Calculations on C3OsSc3 (space group Cmcm) with r²SCAN yield an E above hull of 7 meV atom⁻¹, a cohesive energy (E_coh) of 6.72 eV per atom, a N(E_F) of 0.53 per eV per atom, an unrenormalised electronic heat capacity coefficient of 8.82 mJ/(mol K²), a D_calc of 6.30 g/cm^3 and a heat of formation with spin-orbit effects included of -0.571 eV per atom. Calculations on karrooite (MgTi2O5) (space group Cmcm) with r²SCAN yield a constant-volume heat capacity at 50 K of 11.2 J/(mol K), a constant-volume heat capacity at 100 K of 46.4 J/(mol K), a constant-volume heat capacity at 200 K of 110.4 J/(mol K), a constant-volume heat capacity at 298 K of 145.6 J/(mol K), a constant-volume heat capacity at 600 K of 182.4 J/(mol K) and a constant-volume heat capacity at 1000 K of 192.8 J/(mol K). Experiment gives it a heat capacity of 146.65 J/(mol K) (298 K). Calculations on amorphous SiLaAlON (25 at.% Si, 10.5 at.% La, 1.9 at.% Al, 50.7 at.% O and 11.9 at.% N) with r2SCAN+rVV10 (remark: a learned potential made the glass) yield a S_vib at T = 300 K of 1.98 k_B per atom and an energy of zero-point motion of 91.3 meV atom⁻¹. With r²SCAN, we obtain for Y6RhSe5 (space group C2/m) an E above hull of 0.0 meV atom⁻¹, a cohesive energy (E_coh) of 5.42 eV per atom, a N(E_F) of 0.57 per eV per atom, an unrenormalised electronic heat capacity coefficient of 16.1 mJ/(mol K²) and a D_calc of 5.85 g/cm^3. With r²SCAN, we obtain for AlGa3Y2 (space group Fmmm) an E above hull of 14 meV atom⁻¹, a cohesive energy (E_coh) of 4.10 eV per atom, a N(E_F) of 0.39 per eV per atom, an unrenormalised electronic heat capacity coefficient of 5.52 mJ/(mol K²) and a D_calc of 5.42 g/cm^3. With r²SCAN, we obtain for RhSbSe (space group P2_13) a lattice vibrational entropy at 50 K of 6.6 J/(mol K), a lattice vibrational entropy at 100 K of 27.9 J/(mol K), a lattice vibrational entropy at 200 K of 67.2 J/(mol K), a lattice vibrational entropy at 298 K of 94.5 J/(mol K), a lattice vibrational entropy at 600 K of 144.9 J/(mol K) and a lattice vibrational entropy at 1000 K of 182.7 J/(mol K). Calculations on BaCo2Ga9 (space group P6/mmm) with r²SCAN yield an E above hull of 0.0 meV atom⁻¹, a cohesive energy (E_coh) of 3.42 eV per atom, a N(E_F) of 0.14 per eV per atom, an unrenormalised electronic heat capacity coefficient of 4.0 mJ/(mol K²) and a D_calc of 6.98 g/cm^3. With r2SCAN+DMFT at 600 K with a fixed double counting, we obtain for B4Co4LaY (space group P4/mmm) (double counting: fixed, bands: r2scan, kelvin: 600) a magnetic-ion PDOS normalized to the total DOS at the poorer DMFT gap edge (0 when the gap is absent or determined by a wide band) of 0.00 % and an electronic heat capacity coefficient by DMFT of 10 mJ/(mol K²). Calculations on CNb2Si (space group P6_3/mmc) with PBEsol+DMFT yield an electronic heat capacity coefficient of 3.236 mJ/(mol K²). Calculations on Fe4NbZr3 (space group P4/mmm) with r²SCAN yield an E above hull of 142 meV atom⁻¹, a cohesive energy (E_coh) of 5.28 eV per atom, a N(E_F) of 0.55 per eV per atom, an unrenormalised electronic heat capacity coefficient of 10.40 mJ/(mol K²) and a D_calc of 7.78 g/cm^3. Calculations on LuTlSe2 (space group R-3m) with PET-OMAD-S (machine-learned potential) yield a lowest zone-center optical phonon frequency (negative if imaginary) of 41.63 cm-1, a mean linear thermal expansivity at 300 K of 12.31 10⁻⁶/K, a basal-plane linear expansion coefficient α_⊥ at 300 K of 20.08 10⁻⁶/K, an α_c at 300 K of -3.235 10⁻⁶/K, a Gruneisen gamma at 300 K of 1.013 and a heat capacity C_p at 300 K of 99.00 J/(mol K). With r²SCAN, we obtain for Ca8Ga2Ir (space group C2/m) an E above hull of 46 meV atom⁻¹, a cohesive energy (E_coh) of 2.99 eV per atom, a N(E_F) of 0.76 per eV per atom, an unrenormalised electronic heat capacity coefficient of 19.7 mJ/(mol K²), a D_calc of 3.36 g/cm^3 and a heat of formation with spin-orbit effects included of -0.301 eV per atom. Calculations on Ga6HfTi (space group P4/mmm) with PBEsol+DMFT yield an electronic heat capacity coefficient of 12.200 mJ/(mol K²). With r2SCAN+U+rVV10, we obtain for Br6LiMnRb2 (space group P-3m1) an E above hull of 16 meV atom⁻¹, a N(E_F) of 0.20 per eV per atom, an unrenormalised electronic heat capacity coefficient of 4.8 mJ/(mol K²) and a D_calc of 4.07 g/cm^3. Calculations on GeSi2Sn (space group I-42d) with r2SCAN, harmonic, at constant volume yield a harmonic vibrational heat capacity at 298 K calculated with r2SCAN of 87.6 J/(mol K). With r²SCAN, we obtain for MgPt3Sn5 (space group C2/c) an E above hull of 0.0 meV atom⁻¹, a cohesive energy (E_coh) of 4.47 eV per atom, a N(E_F) of 0.33 per eV per atom, an unrenormalised electronic heat capacity coefficient of 6.93 mJ/(mol K²), a D_calc of 10.16 g/cm^3 and a heat of formation with spin-orbit effects included of -0.554 eV per atom.